Computed values

Compound  Symmetry  Functional  Volume of the conventional unit cell (Z = 2) [Å³]
Sr7Al2Ti4V2As2O17  I4/mmm, No. 139  r²SCAN  890.8